- Al₃O₃(PO₄) [R3m, rhombohedral], negative charge carriers (e⁻): HSE06 + spin-orbit coupling highest power factor over relaxation time (300 K) 2.7 ×10¹⁰ W/(m K² s), highest power factor over relaxation time (600 K) 7.6 ×10¹⁰ W/(m K² s), highest power factor over relaxation time (900 K) 14 ×10¹⁰ W/(m K² s)
- CuInZrSe₃ (copper indium zirconium selenide) [Cmcm, orthorhombic], positive charge carriers (holes): r2SCAN + spin-orbit coupling (remark: The undoped crystal's own electrons and holes change the coefficient by 10 μV/K or more up to 10¹⁹ per cm³ at 600 K and up to 10²⁰ at 900 K, and the second set's often at heavier doping and lower temperature too. Those values hang on the gap, and on giving electrons and holes the same relaxation time. r2SCAN usually makes a gap too narrow. HSE06 gives these bands a gap of 0.78 eV) highest power factor over relaxation time (300 K) 8.7 ×10¹⁰ W/(m K² s), highest power factor over relaxation time (600 K) 25 ×10¹⁰ W/(m K² s), highest power factor over relaxation time (900 K) 40 ×10¹⁰ W/(m K² s)
- AgZn2InS4 [I-42m], holes: r2SCAN + spin-orbit coupling highest power factor over relaxation time (with a coefficient of at least 100 microvolt per K, 300 K) 17 ×10¹⁰ W/(m K² s)
- monoclinic CoSb2 [P21/c], electrons: HSE06 + spin-orbit coupling highest power factor over relaxation time (300 K) 13 ×10¹⁰ W/(m K² s), highest power factor over relaxation time (600 K) 30 ×10¹⁰ W/(m K² s), highest power factor over relaxation time (900 K) 39 ×10¹⁰ W/(m K² s)
- SrCaZnAsP [Cmc2₁, orthorhombic], positive charge carriers (holes): HSE06 + spin-orbit coupling highest power factor over relaxation time (with a coefficient of at least 100 microvolt per K, 300 K) 4.9 ×10¹⁰ W/(m K² s), highest power factor over relaxation time (with a coefficient of at least 100 microvolt per K, 600 K) 17 ×10¹⁰ W/(m K² s)
- SrNbVO₆ (strontium niobium vanadium oxide) [P3, trigonal], negative charge carriers (e⁻): HSE06 + spin-orbit coupling (remark: The electrons are so heavy that they may hop rather than move in bands, which the calculation assumes) highest power factor over relaxation time (300 K) 14 ×10¹⁰ W/(m K² s), highest power factor over relaxation time (600 K) 12 ×10¹⁰ W/(m K² s), highest power factor over relaxation time (900 K) 9.9 ×10¹⁰ W/(m K² s)
- struvite-type KMgAsO₄·6H₂O, negative charge carriers (e⁻): r2SCAN + spin-orbit coupling highest power factor over relaxation time (300 K) 3.0 ×10¹⁰ W/(m K² s), highest power factor over relaxation time (600 K) 8.3 ×10¹⁰ W/(m K² s), highest power factor over relaxation time (900 K) 15 ×10¹⁰ W/(m K² s)
- Sr3Si2As4 [C2/c], electrons: r2SCAN + spin-orbit coupling highest power factor over relaxation time (with a coefficient of at least 100 microvolt per K, 300 K) 6.5 ×10¹⁰ W/(m K² s)
- Bi2Te2O7 [C2/m], electrons: HSE06 + spin-orbit coupling highest power factor over relaxation time (300 K) 15 ×10¹⁰ W/(m K² s), highest power factor over relaxation time (600 K) 33 ×10¹⁰ W/(m K² s), highest power factor over relaxation time (900 K) 46 ×10¹⁰ W/(m K² s)
- double perovskite strontium yttrium tantalate, positive charge carriers (holes): r2SCAN + spin-orbit coupling (remark: The holes are so heavy that they may hop rather than move in bands, which the calculation assumes) highest power factor over relaxation time (300 K) 17 ×10¹⁰ W/(m K² s), highest power factor over relaxation time (600 K) 20 ×10¹⁰ W/(m K² s), highest power factor over relaxation time (900 K) 24 ×10¹⁰ W/(m K² s)
- Rb2ZnH4 [Pnma], holes: HSE06 + spin-orbit coupling highest power factor over relaxation time (300 K) 11 ×10¹⁰ W/(m K² s), highest power factor over relaxation time (600 K) 15 ×10¹⁰ W/(m K² s), highest power factor over relaxation time (900 K) 17 ×10¹⁰ W/(m K² s)
- CaTi(BO₃)₂ [R3̄, rhombohedral], positive charge carriers (holes): HSE06 + spin-orbit coupling highest power factor over relaxation time (300 K) 23 ×10¹⁰ W/(m K² s), highest power factor over relaxation time (600 K) 35 ×10¹⁰ W/(m K² s), highest power factor over relaxation time (900 K) 35 ×10¹⁰ W/(m K² s)
- RbInTe2 [I4/mcm], electrons: r2SCAN + spin-orbit coupling highest power factor over relaxation time (300 K) 11 ×10¹⁰ W/(m K² s), highest power factor over relaxation time (600 K) 25 ×10¹⁰ W/(m K² s), highest power factor over relaxation time (900 K) 40 ×10¹⁰ W/(m K² s)
- ordered Sn₀.₅Si₀.₅Se₂ [P4̄2c, tetragonal], negative charge carriers (e⁻): r2SCAN + spin-orbit coupling (remark: The undoped crystal's own electrons and holes change the coefficient by 10 μV/K or more up to 10¹⁸ per cm³ at 900 K, and the second set's often at heavier doping and lower temperature too. Those values hang on the gap, and on giving electrons and holes the same relaxation time. r2SCAN usually makes a gap too narrow. HSE06 gives these bands a gap of 1.22 eV) highest power factor over relaxation time (300 K) 2.6 ×10¹⁰ W/(m K² s), highest power factor over relaxation time (600 K) 8.8 ×10¹⁰ W/(m K² s), highest power factor over relaxation time (900 K) 17 ×10¹⁰ W/(m K² s)
- diantimony trisulfide [P2₁/c, monoclinic], positive charge carriers (holes): HSE06 + spin-orbit coupling highest power factor over relaxation time (300 K) 13 ×10¹⁰ W/(m K² s), highest power factor over relaxation time (900 K) 30 ×10¹⁰ W/(m K² s)
- InGa₂F₉ (indium gallium fluoride) [P321, trigonal], negative charge carriers (e⁻): HSE06 + spin-orbit coupling highest power factor over relaxation time (300 K) 3.0 ×10¹⁰ W/(m K² s), highest power factor over relaxation time (600 K) 8.3 ×10¹⁰ W/(m K² s), highest power factor over relaxation time (900 K) 15 ×10¹⁰ W/(m K² s)
- Ca₄BiNTe [Cmcm, orthorhombic], positive charge carriers (holes): r2SCAN + spin-orbit coupling (remark: The undoped crystal's own electrons and holes change the coefficient by 10 μV/K or more up to 10¹⁸ per cm³ at 900 K, and the second set's often at heavier doping and lower temperature too. Those values hang on the gap, and on giving electrons and holes the same relaxation time. r2SCAN usually makes a gap too narrow. HSE06 gives these bands a gap of 0.87 eV) highest power factor over relaxation time (with a coefficient of at least 100 microvolt per K, 300 K) 2.4 ×10¹⁰ W/(m K² s)
- silicon(IV) oxide [P6₃22, hexagonal], negative charge carriers (e⁻): HSE06 + spin-orbit coupling highest power factor over relaxation time (300 K) 3.1 ×10¹⁰ W/(m K² s), highest power factor over relaxation time (600 K) 8.8 ×10¹⁰ W/(m K² s), highest power factor over relaxation time (900 K) 16 ×10¹⁰ W/(m K² s)
- Bi₃ScO₆ (bismuth scandium oxide) [R3̄, rhombohedral], negative charge carriers (e⁻): r2SCAN + spin-orbit coupling highest power factor over relaxation time (300 K) 7.2 ×10¹⁰ W/(m K² s), highest power factor over relaxation time (600 K) 14 ×10¹⁰ W/(m K² s), highest power factor over relaxation time (900 K) 18 ×10¹⁰ W/(m K² s)
- GeSiSe₃ [C2/m, monoclinic], negative charge carriers (e⁻): HSE06 + spin-orbit coupling highest power factor over relaxation time (with a coefficient of at least 100 microvolt per K, 300 K) 4.9 ×10¹⁰ W/(m K² s), highest power factor over relaxation time (with a coefficient of at least 100 microvolt per K, 600 K) 13 ×10¹⁰ W/(m K² s)
- CaGa2S4 [Cccm], electrons: r2SCAN + spin-orbit coupling highest power factor over relaxation time (300 K) 11 ×10¹⁰ W/(m K² s), highest power factor over relaxation time (600 K) 25 ×10¹⁰ W/(m K² s), highest power factor over relaxation time (900 K) 35 ×10¹⁰ W/(m K² s)
- Rh2O3 [Pbcn], electrons: HSE06 + spin-orbit coupling highest power factor over relaxation time (300 K) 16 ×10¹⁰ W/(m K² s), highest power factor over relaxation time (600 K) 40 ×10¹⁰ W/(m K² s), highest power factor over relaxation time (900 K) 56 ×10¹⁰ W/(m K² s)
- Sr₄SnS₅ (strontium tin sulfide) [I4, tetragonal], negative charge carriers (e⁻): HSE06 + spin-orbit coupling highest power factor over relaxation time (300 K) 37 ×10¹⁰ W/(m K² s), highest power factor over relaxation time (600 K) 75 ×10¹⁰ W/(m K² s), highest power factor over relaxation time (900 K) 100 ×10¹⁰ W/(m K² s)
- Ba3InRhO6 [R-3c], electrons: HSE06 + spin-orbit coupling highest power factor over relaxation time (300 K) 2.8 ×10¹⁰ W/(m K² s), highest power factor over relaxation time (600 K) 8.3 ×10¹⁰ W/(m K² s), highest power factor over relaxation time (900 K) 14 ×10¹⁰ W/(m K² s)